Task: estimate the r²SCAN+rVV10 and r²SCAN result for BaSrAgBi [F-43m].
Answer: directionally averaged high-frequency permittivity 29.92